First-principles data

At the r2SCAN meta-GGA level, LaMg2Ni9 [R-3m] shows a vibrational entropy at 50 K of 25 J/(mol K), a vibrational entropy at 100 K of 106 J/(mol K), a vibrational entropy at 200 K of 258 J/(mol K), a vibrational entropy at 298 K of 365 J/(mol K), a vibrational entropy at 600 K of 566 J/(mol K) and a vibrational entropy at 1000 K of 718 J/(mol K).
At the r2SCAN+rVV10 level, Rb4Pu3HfTe8 [R-3m] shows an energy above hull (E_hull) of 5 meV atom⁻¹, a cohesive energy (E_coh) of 3.93 eV atom⁻¹, a DOS(EF) of 0.54 per eV per atom, a band-structure Sommerfeld coefficient γ_band of 20.2 mJ/(mol K²), a theoretical density of 6.32 g/cc and a DFT+SOC formation energy of -1.326 eV atom⁻¹.
According to r2SCAN meta-GGA, ZrF4 [P42/m] has a CV,m at 50 K of 12.5 J/(mol K), a CV,m at 100 K of 42.5 J/(mol K), a CV,m at 200 K of 84.0 J/(mol K), a CV,m at 298 K of 102.5 J/(mol K), a CV,m at 600 K of 118.5 J/(mol K) and a CV,m at 1000 K of 122.5 J/(mol K). In the lab, ZrF4 (monoclinic, C2/c) shows a heat capacity of 103.7 J/(mol K) (298 K).
At the r2SCAN+rVV10 level, Si2Se [Cmcm] shows a vibrational entropy at 50 K of 8.4 J/(mol K), a vibrational entropy at 100 K of 24.9 J/(mol K), a vibrational entropy at 200 K of 54.3 J/(mol K), a vibrational entropy at 298 K of 77.7 J/(mol K), a vibrational entropy at 600 K of 125.1 J/(mol K) and a vibrational entropy at 1000 K of 162.3 J/(mol K).
At the r2SCAN meta-GGA level, CsTcCoP2 [I-4m2] shows an energy above hull (E_hull) of 0.0 meV atom⁻¹, a cohesive energy (E_coh) of 4.28 eV atom⁻¹, a DOS(EF) of 0.54 per eV per atom, a band-structure Sommerfeld coefficient γ_band of 6.35 mJ/(mol K²) and a theoretical density of 5.29 g/cc.
According to r2SCAN meta-GGA, Ca2BiSbO6 [R3] has a CV,m at 50 K of 35 J/(mol K), a CV,m at 100 K of 90 J/(mol K), a CV,m at 200 K of 167 J/(mol K), a CV,m at 298 K of 203 J/(mol K), a CV,m at 600 K of 236 J/(mol K) and a CV,m at 1000 K of 244 J/(mol K).
At the r2SCAN meta-GGA level, Pt4Cd3Al [P4/mmm] shows an energy above hull (E_hull) of 0.0 meV atom⁻¹, a cohesive energy (E_coh) of 4.30 eV atom⁻¹, a DOS(EF) of 0.26 per eV per atom, a band-structure Sommerfeld coefficient γ_band of 4.96 mJ/(mol K²), a theoretical density of 14.55 g/cc and a DFT+SOC formation energy of -0.569 eV atom⁻¹.
According to r2SCAN meta-GGA, amorphous Zr41Be23Ti14Cu12Ni10 (remark: a learned potential made the glass) has a vibrational entropy at 300 K of 3.67 k_B per atom and a zero point energy EZP of 40.2 meV atom⁻¹.
At the PBEsol, harmonic level, Mg3MnO4 [I4/mmm] shows a top-to-bottom frequency ratio of the lowest-lying gap in the PBEsol phonon spectrum (1 when there is no gap) of 1, an E_ZPE from PBEsol phonons of 64.1 meV atom⁻¹, a S_vib (298 K, PBEsol) of 134.4 J/(mol K) and a ρc_v (PBEsol, harmonic, 298 K) of 3.37 MJ/(m³·K).
According to r2SCAN meta-GGA, ZrCuGa [P63/mmc] has an energy above hull (E_hull) of 115 meV atom⁻¹, a cohesive energy (E_coh) of 4.54 eV atom⁻¹, a DOS(EF) of 0.21 per eV per atom, a band-structure Sommerfeld coefficient γ_band of 1.50 mJ/(mol K²) and a theoretical density of 7.67 g/cc.
At the r2SCAN+rVV10 level, Zr5Te6 [P-3m1] shows an energy above hull (E_hull) of 21 meV atom⁻¹, a cohesive energy (E_coh) of 5.14 eV atom⁻¹, a DOS(EF) of 0.48 per eV per atom, a band-structure Sommerfeld coefficient γ_band of 12.5 mJ/(mol K²), a theoretical density of 7.14 g/cc and a DFT+SOC formation energy of -1.048 eV atom⁻¹.
According to PBEsol+DMFT, VNi [P4/mmm] has a Sommerfeld parameter γ of 6.234 mJ/(mol K²).
According to r2SCAN meta-GGA, Au4InSb3 [Cmmm] has an energy above hull (E_hull) of 41 meV atom⁻¹, a cohesive energy (E_coh) of 3.03 eV atom⁻¹, a DOS(EF) of 0.41 per eV per atom, a band-structure Sommerfeld coefficient γ_band of 7.84 mJ/(mol K²), a theoretical density of 11.42 g/cc and a DFT+SOC formation energy of -0.064 eV atom⁻¹.
At the r2SCAN meta-GGA level, Zr2TiNi2Pd2As4 [Pm] shows an energy above hull (E_hull) of 14 meV atom⁻¹, a cohesive energy (E_coh) of 4.95 eV atom⁻¹, a DOS(EF) of 0.14 per eV per atom, a band-structure Sommerfeld coefficient γ_band of 3.7 mJ/(mol K²) and a theoretical density of 7.82 g/cc.
According to r2SCAN+rVV10, amorphous Y2O3-doped SiO2 (22.7 mol% Y2O3) (remark: a learned potential made the glass) has a vibrational entropy at 300 K of 2.01 k_B per atom and a zero point energy EZP of 89.2 meV atom⁻¹.
According to PBEsol+DMFT, Ba6Co2NiGe3 [Cm] has a Sommerfeld parameter γ of 36.17 mJ/(mol K²).
At the r2SCAN meta-GGA level, Pd4AgB [Immm] shows an energy above hull (E_hull) of 79 meV atom⁻¹, a cohesive energy (E_coh) of 4.38 eV atom⁻¹, a DOS(EF) of 0.29 per eV per atom, a band-structure Sommerfeld coefficient γ_band of 4.08 mJ/(mol K²) and a theoretical density of 10.64 g/cc.
According to r2SCAN meta-GGA, MgZr6In [Pm-3] has an energy above hull (E_hull) of 60 meV atom⁻¹, a cohesive energy (E_coh) of 4.88 eV atom⁻¹, a DOS(EF) of 0.43 per eV per atom, a band-structure Sommerfeld coefficient γ_band of 8.08 mJ/(mol K²) and a theoretical density of 6.31 g/cc.
According to r2SCAN meta-GGA, Sc4SbSe2 [Cmcm] has an energy above hull (E_hull) of 65 meV atom⁻¹, a cohesive energy (E_coh) of 4.76 eV atom⁻¹, a DOS(EF) of 0.61 per eV per atom, a band-structure Sommerfeld coefficient γ_band of 10.08 mJ/(mol K²), a theoretical density of 4.90 g/cc and a DFT+SOC formation energy of -1.369 eV atom⁻¹.
At the PBEsol+DMFT level, NiPSe [Pmn21] shows a Sommerfeld parameter γ of 5.340 mJ/(mol K²).
According to r2SCAN meta-GGA, CoIrCuSi [F-43m] has an energy above hull (E_hull) of 89 meV atom⁻¹, a cohesive energy (E_coh) of 5.38 eV atom⁻¹, a DOS(EF) of 0.27 per eV per atom, a band-structure Sommerfeld coefficient γ_band of 2.52 mJ/(mol K²), a theoretical density of 11.91 g/cc and a DFT+SOC formation energy of -0.267 eV atom⁻¹.
According to r2SCAN meta-GGA, Cu3SbSe4 [P-43m] has a vibrational entropy at 50 K of 48.0 J/(mol K), a vibrational entropy at 100 K of 125.6 J/(mol K), a vibrational entropy at 200 K of 240.8 J/(mol K), a vibrational entropy at 298 K of 316.0 J/(mol K), a vibrational entropy at 600 K of 452.8 J/(mol K) and a vibrational entropy at 1000 K of 553.6 J/(mol K). Measurements on Cu3SbSe4 (I-42m) find a standard entropy of 358 J/(mol K) (298 K, EMF).
According to r2SCAN+rVV10, Cs6OCl4 [R-3c] has a vibrational entropy at 50 K of 129 J/(mol K), a vibrational entropy at 100 K of 270 J/(mol K), a vibrational entropy at 200 K of 442 J/(mol K), a vibrational entropy at 298 K of 549 J/(mol K), a vibrational entropy at 600 K of 738 J/(mol K) and a vibrational entropy at 1000 K of 878 J/(mol K).
At the r2SCAN meta-GGA level, CaZn2Ga4 [C2/m] shows an energy above hull (E_hull) of 90 meV atom⁻¹, a cohesive energy (E_coh) of 2.57 eV atom⁻¹, a DOS(EF) of 0.19 per eV per atom, a band-structure Sommerfeld coefficient γ_band of 3.08 mJ/(mol K²) and a theoretical density of 5.78 g/cc.
According to r2SCAN, harmonic, at constant volume, Sc3TaN4 [Cmmm] has a r²SCAN-calculated harmonic lattice heat capacity Cv at 298 K of 149.6 J/(mol K).
According to r2SCAN meta-GGA, Mg2InCr3S8 [R-3m] has a CV,m at 50 K of 48 J/(mol K), a CV,m at 100 K of 150 J/(mol K), a CV,m at 200 K of 267 J/(mol K), a CV,m at 298 K of 308 J/(mol K), a CV,m at 600 K of 339 J/(mol K) and a CV,m at 1000 K of 346 J/(mol K).
According to r2SCAN meta-GGA, Ba3SrCa2W2O12 [P1] has a CV,m at 50 K of 104 J/(mol K), a CV,m at 100 K of 214 J/(mol K), a CV,m at 200 K of 342 J/(mol K), a CV,m at 298 K of 406 J/(mol K), a CV,m at 600 K of 470 J/(mol K) and a CV,m at 1000 K of 488 J/(mol K).
According to r2SCAN meta-GGA, Ca2RhHfO6 [P21/c] has a CV,m at 50 K of 25 J/(mol K), a CV,m at 100 K of 83 J/(mol K), a CV,m at 200 K of 162 J/(mol K), a CV,m at 298 K of 199 J/(mol K), a CV,m at 600 K of 234 J/(mol K) and a CV,m at 1000 K of 244 J/(mol K).
According to r2SCAN meta-GGA, Ti3GaC [P4/mbm] has an energy above hull (E_hull) of 47 meV atom⁻¹, a cohesive energy (E_coh) of 5.61 eV atom⁻¹, a DOS(EF) of 0.54 per eV per atom, a band-structure Sommerfeld coefficient γ_band of 6.35 mJ/(mol K²) and a theoretical density of 5.26 g/cc.
According to r2SCAN meta-GGA, TiTe3O8 [Ia-3] has a CV,m at 50 K of 44 J/(mol K), a CV,m at 100 K of 103 J/(mol K), a CV,m at 200 K of 187 J/(mol K), a CV,m at 298 K of 230 J/(mol K), a CV,m at 600 K of 277 J/(mol K) and a CV,m at 1000 K of 290 J/(mol K).
According to PBEsol+DMFT, BaNiGa2 [P21/m] has a Sommerfeld parameter γ of 5.676 mJ/(mol K²).
According to r2SCAN meta-GGA, Zr2Ga2Al [P4/mbm] has an energy above hull (E_hull) of 39 meV atom⁻¹, a cohesive energy (E_coh) of 4.77 eV atom⁻¹, a DOS(EF) of 0.31 per eV per atom, a band-structure Sommerfeld coefficient γ_band of 3.70 mJ/(mol K²) and a theoretical density of 6.34 g/cc.